Computed values

Calculations on the (011) surface of orthorhombic intermetallic Cu$_{7}$Ag (Pmmm) (terminated by Cu over Cu and Ag) with r²SCAN yield a vacuum work function of 4.5 eV.
Calculations on the (01$\bar{1}$2) surface of rhombohedral scandium sulfide Sc$_{3}$S$_{2}$ (R$\bar{3}$m) (terminated by Sc over S, Sc and S) with r²SCAN yield a vacuum work function of 3.0 eV.
With r²SCAN, we obtain for the (301) surface of tetragonal intermetallic Fe$_{5}$Ni$_{4}$ (I4/mmm) a vacuum work function of 4.9 eV.
With r²SCAN, we obtain for the (101) surface of tetragonal intermetallic Ti$_{3}$WCo$_{2}$ (P4/mmm) (11.5 Å film) a vacuum work function of 4.1 eV.
Calculations on the (110) surface of cubic iron cobalt germanide Fe$_{2}$CoGe (F$\bar{4}$3m) (6.0 Å film) with HSE yield a vacuum work function of 4.6 eV.
Calculations on the (10-10) surface of BaAu2 (P6/mmm) (ending in Au over Ba) with r²SCAN yield a vacuum work function of 4.1 eV.
Calculations on the (10$\bar{1}$1) surface of hexagonal tantalum gallium carbide Ta$_{3}$GaC$_{2}$ (P6$_{3}$/mmc) (terminated by Ta over C, Ga (out of GaC), Ta, Ta, Ta, C (out of GaC) and C) with r²SCAN yield a vacuum work function of 3.7 eV.
With HSE, we obtain for the (11-20) surface of CaCu2Al (R-3m) (12.6 Å film) a vacuum work function of 4.0 eV.
With GGA-PBEsol, we obtain for the (010) surface of In4Bi (C2/m) (4.7 Å film) (remark: doubtful) a vacuum work function of 4.3 eV.
With r²SCAN, we obtain for the (10$\bar{1}$1) surface of hexagonal intermetallic Ru$_{5}$Pt (P$\bar{6}$2m) (terminated by Ru over Ru, Ru and Pt) a vacuum work function of 4.4 eV.
Calculations on a (001)-oriented film of niobium germanide NbGe (about 10 Å thick, with Mn for the outermost Nb) with r²SCAN (remark: doubtful) yield a vacuum work function of 4.3 eV.
Calculations on the (010) surface of monoclinic intermetallic Co$_{5}$Ga (C2/m) (terminated by half a plane of CoGa over 2 Co) with r²SCAN yield a vacuum work function of 4.6 eV.
Calculations on the (210) surface of MoCoB (Pnma) (no spin) with r²SCAN yield a vacuum work function of 4.9 eV.
Calculations on the (0001) surface of hexagonal Ti$_{3}$C$_{2}$As (P6$_{3}$/mmc) with r²SCAN yield a vacuum work function of 5.0 eV.
Calculations on the (01$\bar{1}$2) surface of rhombohedral intermetallic Pt$_{2}$Tl$_{3}$ (R$\bar{3}$c) with r²SCAN yield a vacuum work function of 4.0 eV.
With r²SCAN, we obtain for the (001) surface of Ti2Cu3 (I4/mmm) (ending in Cu over Ti) a vacuum work function of 4.2 eV.
Calculations on the (0001) surface of hexagonal intermetallic Zn$_{4}$Al$_{3}$ (P6$_{3}$/m) (9.2 Å film) with HSEsol yield a vacuum work function of 3.9 eV.